{"compound": "BaCrSe2F", "space_group": "P21/m", "method": "r2SCAN + spin-orbit coupling", "orbital moments (spins along b, Cr) [μB]": -0.007}
{"compound": "rhombohedral FeCrO3 (iron chromium oxide)", "space_group": "R-3", "method": "r2SCAN + spin-orbit coupling", "orbital moments (spins along c, Cr) [μB]": -0.028, "orbital moments (spins along a, Cr) [μB]": -0.028}